Simulation summary

Within r2SCAN meta-GGA, BaTiMnP2O in Pmmm is found to have a formation energy of -1.55 eV per atom. TiV4WAg2 in P4/nmm was studied in r2SCAN meta-GGA, where its formation energy equals -0.02 eV per atom.